Calculated properties

Ir2SrO6 [P-31m] by r2SCAN+DMFT at 600 K => relative change in resistivity for a tenfold reduction in the assumed scattering rate 52 %